r2SCAN meta-GGA gives orthorhombic SrCaMnS3 (Cmcm, orthorhombic) a separation of the two highest valence bands in the VBM spin channel of 0.00 eV.